Computed values

compound  space group  theory  result
tetragonal MgCu4ZnGa2  P4/mmm  r2SCAN  unit cell volume 106.1 Å³; number of atoms in the cell 8
tetragonal Ni2HgSi  P4/mmm  SevenNet-l3i5 (machine-learned potential)  cell volume V (Z = 1) 53.85 Å³; volume per atom 13.46 Å³